Calculated properties

We ran r2SCAN on Ba4Nb3O10 (I4/mmm, No. 139) and found that its interband ε2 (3 eV) is 0.38 and its interband ε2 (5 eV) is 3.3.
We ran r²SCAN+rVV10 on BaAuBi (P63/mmc) and found that its interband ε2 (3 eV) is 10 and its interband ε2 (5 eV) is 6.6.
We ran r2SCAN on La2CF (R3m) and found that its interband ε2 (3 eV) is 10 and its interband ε2 (5 eV) is 4.0.
When Sc3Pd12Al (P4/mmm, No. 123) is calculated with r2SCAN, the interband ε2 (3 eV) is 13 and the interband ε2 (5 eV) is 7.0.
We ran r2SCAN on Y3Ir7Zn2 (R-3m, No. 166) and found that its interband ε2 (3 eV) is 14 and its interband ε2 (5 eV) is 6.8.
We ran r2SCAN on Hf6CuSb2 (P-62m) and found that its interband ε2 (0.5 eV) is 26, its interband ε2 (0.75 eV) is 29, its interband ε2 (1 eV) is 26, its interband ε2 (1.25 eV) is 27, its interband ε2 (1.5 eV) is 24 and its interband ε2 (2 eV) is 18.
We ran r2SCAN on YAg3Al2 (Cmcm) and found that its interband ε2 (0.5 eV) is 71, its interband ε2 (0.75 eV) is 48, its interband ε2 (1 eV) is 36, its interband ε2 (1.25 eV) is 27, its interband ε2 (1.5 eV) is 25 and its interband ε2 (2 eV) is 17.
When Cr2GeC (R-3m, No. 166) is calculated with r2SCAN, the interband ε2 (0.5 eV) is 38, the interband ε2 (0.75 eV) is 28, the interband ε2 (1 eV) is 35, the interband ε2 (1.25 eV) is 30, the interband ε2 (1.5 eV) is 29 and the interband ε2 (2 eV) is 26.
When MgRh3In3 (R-3m, No. 166) is calculated with r2SCAN, the interband ε2 (0.5 eV) is 61, the interband ε2 (0.75 eV) is 47, the interband ε2 (1 eV) is 36, the interband ε2 (1.25 eV) is 22, the interband ε2 (1.5 eV) is 24 and the interband ε2 (2 eV) is 18.
We ran r²SCAN+rVV10 on Rb2Cu2AuBr6 (C2/m) and found that its interband ε2 (3 eV) is 1.5 and its interband ε2 (5 eV) is 1.8.
We ran r2SCAN on Y3Rh2Si4 (C2/m, No. 12) and found that its interband ε2 (3 eV) is 12 and its interband ε2 (5 eV) is 8.7.
When Ag12ZnAl6 (R-3, No. 148) is calculated with r2SCAN, the interband ε2 (3 eV) is 8.8 and the interband ε2 (5 eV) is 4.0.
When Ba2Zn4GaSn3 (P-4m2, No. 115) is calculated with r2SCAN, the interband ε2 (0.5 eV) is 52, the interband ε2 (0.75 eV) is 30, the interband ε2 (1 eV) is 16, the interband ε2 (1.25 eV) is 13, the interband ε2 (1.5 eV) is 16 and the interband ε2 (2 eV) is 21.
We ran r2SCAN on TiNbMnFe (F-43m, No. 216) and found that its interband ε2 (3 eV) is 27 and its interband ε2 (5 eV) is 16.
We ran r2SCAN on YNi2Sn (Pmma, No. 51) and found that its interband ε2 (0.5 eV) is 78, its interband ε2 (0.75 eV) is 62, its interband ε2 (1 eV) is 46, its interband ε2 (1.25 eV) is 29, its interband ε2 (1.5 eV) is 21 and its interband ε2 (2 eV) is 17.
We ran r2SCAN on YScAgAl (F-43m, No. 216) and found that its interband ε2 (3 eV) is 10 and its interband ε2 (5 eV) is 7.2.